DFT results

[AMSET without the carriers' screening of phonons (r2SCAN's bands fitted to HSE06's, with spin-orbit coupling)] rhombohedral ZnAlPSe [R3m, No. 160]: Fröhlich scattering fraction for holes in the impurity-free crystal at 900 K = 92 %, best-to-worst-axis S²σ ratio at 900 K from AMSET, at the hole concentration that maximises the best-axis S²σ = 1.0, p-type PF_max (AMSET, best axis, 900 K) = 29.7 μW/(cm K²), electrical conductivity σ computed with AMSET for 10¹⁹ cm⁻³ hole doping at 900 K = 19 S/cm, hole mobility at p = 10¹⁹ cm⁻³ and 900 K (AMSET) = 12 cm²/Vs